Simulation summary

1. platinum(II) sulfate (PtSO$_{4}$) in No. 229: DFT (r2SCAN) total magnetic moment 0.00 μB per formula unit
2. KAs$_{4}$O$_{6}$F in No. 12: HSE06+D3 net magnetic moment per formula unit 0.00 μB
3. Fe$_{6}$SnPb$_{2}$Si$_{3}$ in No. 156: revPBE (remark: another spin order may be lower) magnetic moment 7.05 μB per formula unit
4. MnCoRh2 in Fm-3m: DFT (r2SCAN) (remark: the magnetic order is undecided) magnetic moment 0.6 μB/formula unit
5. Lu$_{2}$Pt$_{3}$Si in No. 2: DFT (r2SCAN) total spin moment 0.00 μB/formula unit
6. Ba$_{2}$GaHP$_{4}$O$_{14}$ in No. 2: r2SCAN+rVV10 net moment per formula unit 0.00 μB
7. Cr$_{2}$CoGa in No. 123: DFT (r2SCAN) (remark: the magnetic order is undecided) total spin moment 0.10 μB/formula unit
8. Y$_{2}$MgNi$_{2}$ in No. 127: DFT-PBE total magnetic moment 0.00 μB per formula unit
9. CdHfO3 in Pnma: DFT (r2SCAN) magnetic moment per formula unit 0.00 μB
10. Be$_{2}$CrCo in No. 225: DFT-PBEsol (remark: another spin order may be lower) total spin moment 2.59 μB per formula unit
11. dibarium ferrite (Ba$_{2}$Fe$_{2}$O$_{5}$) in No. 187: DFT (r2SCAN) net moment per formula unit 0.00 μB
12. Ru3Co in Pmm2: LAK (remark: another spin order may be lower) total magnetic moment 1.45 μB per formula unit
13. VFe$_{3}$Al$_{2}$ in No. 164: DFT (r2SCAN) (remark: the magnetic order is undecided) total spin moment 0.00 μB per formula unit
14. Co2MnAl in P4/mmm: DFT (r2SCAN) magnetic moment 4.09 μB/formula unit
15. CoTh$_{2}$N$_{3}$ in No. 71: DFT (r2SCAN) total spin moment 0.00 μB per formula unit
16. L12 FePt3 in Pm-3m: HSE12 (remark: not the ground state) net magnetic moment 5.45 μB per formula unit
17. PuAm$_{2}$O$_{6}$ in No. 164: r2SCAN+U total magnetic moment 14.00 μB per formula unit
18. NdAlH$_{6}$ in No. 166: hybrid DFT (HSE06) (remark: other calculations of this phase find no net moment) net magnetic moment 3.00 μB per formula unit
19. ZrNbAs in No. 62: DFT (r2SCAN) total spin moment 0.00 μB per formula unit
20. V2SnPt2Se10 in Cm: r2SCAN+D3(BJ) (remark: another spin order may be lower) total spin moment 2.45 μB per formula unit
21. SnGeSe$_{2}$ in No. 166: r2SCAN+rVV10 magnetic moment 0.00 μB/formula unit
22. CsNpSnSe$_{3}$ in No. 11: r2SCAN+rVV10 total spin moment 4.00 μB per formula unit
23. PrCd$_{3}$O$_{5}$ in No. 187: DFT (r2SCAN) (remark: 4f moments left out; the magnetic order is undecided) net moment per formula unit 1.00 μB
24. Hf$_{2}$TiVO$_{8}$ in No. 8: DFT-PBEsol (remark: another spin order may be lower) total spin moment per formula unit 1.00 μB